Sr2Ag2Al (Fdd2, No. 43) | r2SCAN meta-GGA | resistivity × MFP, worst axis: 38.5 ×10⁻¹⁶ Ω m²
Y2FeC (Immm, No. 71) | r2SCAN+rVV10 | formation energy: -0.27 eV/atom
Cs3ReCl2F6 (C2/m, No. 12) | r2SCAN meta-GGA | electron density-of-states effective mass: 16 m0 | electron effective density of states (Nc) at 300 K: 1.6e+21 cm⁻³ | splitting between the lowest CB and the next like-spin CB: 4.22 eV | energy offset to the CBM of the other spin channel: 0.83 eV | hole effective mass m_p*: 43 m0 | m_dh*: 11 m0
cubic gallium antimonide (100)/tetragonal Cu2HgSiTe4(001) stack | r2SCAN+rVV10 with HSE06 band edges | VBO (GaSb − Cu2HgSiTe4): 1.00 eV | CBO (GaSb − Cu2HgSiTe4): 0.92 eV